Calculated properties

Task: estimate the DFT-HSE06 result for ZnSn2O5 in Pmn21.
Answer: magnetic moment 0.00 μB/formula unit

Q: What does DFT-HSE06 give for SrMn3O4 in P-43m?
A: The net moment is 0.00 μB/formula unit.

Task: estimate the r2SCAN+rVV10 result for Pd2Ta5Mo2N6 in P63/mmc.
Answer: total magnetic moment per formula unit 0.00 μB

Task: estimate the optB86b-vdW result for tetragonal diiron boride.
Answer: net magnetic moment 3.33 μB/formula unit

Q: What does LAK give for spinel CdCr2S4 in Fd-3m?
A: The total magnetic moment per formula unit is 6.00 μB.

Q: What does DFT-r2SCAN give for TlCuOF in Ima2?
A: The total magnetic moment per formula unit is 0.00 μB.

Task: estimate the r2SCAN+rVV10 result for Cs3PdS2 in R-3c.
Answer: magnetic moment 1.00 μB per formula unit

Task: estimate the DFT-HSE06 result for FeIr3Ga2 in P4/mmm.
Answer: magnetic moment 4.50 μB/formula unit

Task: estimate the DFT-r2SCAN result for Nb2Co3Ir3 in P-6m2.
Answer: net moment 0.00 μB per formula unit

Q: What does DFT-PBEsol give for HfW7 in Im-3m?
A: The magnetic moment is 0.00 μB per formula unit.

Task: estimate the DFT-r2SCAN result for Mn3B4 in Immm.
Answer: total magnetic moment 7.04 μB per formula unit

Q: What does DFT-r2SCAN give for MnPtCuGa in F-43m?
A: The total magnetic moment per formula unit is 3.89 μB.

Q: What does DFT-r2SCAN give for CuNb2CS2 in P3m1?
A: The total magnetic moment per formula unit is 0.00 μB.

Task: estimate the DFT-r2SCAN result for NbCrN2 in P-6m2 (remark: other calculations of this phase find no net moment).
Answer: total magnetic moment 0.91 μB/formula unit

Q: What does DFT-r2SCAN give for GeSe in R3m?
A: The total spin moment is 0.00 μB/formula unit.

Q: What does DFT-r2SCAN give for D024 ZrPt3 in P63/mmc?
A: The total spin moment is 0.00 μB per formula unit.

Q: What does DFT-PBE give for T′-neodymium cuprate in I4/mmm (remark: 4f moments left out)?
A: The magnetic moment is 0.10 μB per formula unit.

Task: estimate the r2SCAN+rVV10 result for Ba6As2SeS in P21/c.
Answer: total spin moment 0.00 μB/formula unit

Task: estimate the DFT-r2SCAN result for LiAuSb in F-43m.
Answer: total spin moment per formula unit 0.00 μB

Q: What does r2SCAN+rVV10 give for alpha-lanthanum disulfide?
A: The total magnetic moment is 0.00 μB per formula unit.

Q: What does DFT-r2SCAN give for Sc3Zr2Ni5Sn5 in Imm2?
A: The total magnetic moment is 0.00 μB/formula unit.

Q: What does DFT-PBEsol give for ThPtP in P-6m2?
A: The magnetic moment is 0.00 μB/formula unit.

Q: What does DFT-r2SCAN give for BaCu2Se2 in Pnma?
A: The magnetic moment is 0.00 μB per formula unit.

Task: estimate the DFT-PBEsol result for CoMn2Ni6 in C2/m (remark: another spin order may be lower).
Answer: magnetic moment 9.76 μB per formula unit

Task: estimate the BEEF-vdW result for Sc5Mn4Pd in P4/mmm (remark: another spin order may be lower).
Answer: net magnetic moment 10.81 μB per formula unit

Task: estimate the r2SCAN+rVV10 result for KZnSb in P63/mmc.
Answer: magnetic moment 0.00 μB per formula unit

Task: estimate the r2SCAN+U result for LiAg2FeF6 in Fm-3m.
Answer: total magnetic moment 0.00 μB/formula unit

Task: estimate the DFT-r2SCAN result for NaPtPb in P4/nmm.
Answer: magnetic moment 0.00 μB per formula unit

Q: What does DFT-r2SCAN give for BaLaGaO4 in P212121?
A: The magnetic moment is 0.00 μB per formula unit.

Task: estimate the AM05+U result for Ba2CuSi2O7 in P-421m (remark: other calculations of this phase find no net moment).
Answer: net magnetic moment 1.00 μB per formula unit

Task: estimate the DFT-r2SCAN result for CoFe2GeTe2 in R3m (remark: the magnetic order is undecided).
Answer: total magnetic moment per formula unit 0.00 μB

Task: estimate the DFT-r2SCAN result for cubic germanium monosulfide in Fm-3m.
Answer: magnetic moment per formula unit 0.00 μB